{"formula": "orthorhombic In1 La2 Ni2", "sg": "Cmmm, no. 65", "xc": "DFT (PBEsol)", "magnetic moment per formula unit [μB]": 0.00}
{"formula": "hexagonal C2 N8 Na1 Zr4", "sg": "P-6m2, no. 187", "xc": "DFT (r2SCAN)", "total spin moment per formula unit [μB]": 0.00}